Crystal; Space group; Method; Result
orthorhombic Pd13Au3; Amm2, orthorhombic; r2SCAN; "volume of the conventional unit cell (32 atoms) 494.4 Å³; volume per atom 15.45 Å³"
Bi3AsTe3S3; Cm; rev-vdW-DF2; unit cell volume (20 atoms) 583.0 Å³
triclinic BaIn; P-1, triclinic; PET-OMat-S (machine-learned potential); volume of the conventional unit cell (Z = 4) 315.4 Å³
Ga4NAs3; P-43m; vdW-DF2; cell volume V (Z = 1) 180.9 Å³
tetragonal Ti2MnIr2PdMg2; P-4m2, tetragonal; r2SCAN; "cell volume V 121.4 Å³; number of atoms in the cell 8"
Hf3Pt3Sb4; I-43d; r2SCAN+rVV10; "conventional cell volume 822.0 Å³; number of formula units Z 4"
monoclinic Rb2CsKAg4Te4; C2/m, monoclinic; HSE06; "unit cell volume 852.4 Å³; number of formula units Z 2"
In; Cmce; PET-OMAD-S (machine-learned potential); unit cell volume (8 atoms) 225.0 Å³